monoclinic AgZnInTe$_{3}$ (Cm)
functional: r2SCAN, harmonic
RMS displacement of In along one axis at 298 K (r2SCAN): 0.1301 Å